First-principles data

Calculations on Ba3Ag4Ga2 (C2/m) with r²SCAN yield a N(E_F) of 0.65 per eV per atom. Calculations on the sulfur self-interstitial (S_i) in Sr3Te2S (I4/mmm) with HSE (remark: further charges may be stable) yield a trap level E_t − E_v (0/-2) of 2.12 eV and a trap depth E_c − E_t (0/-2) of 0.38 eV.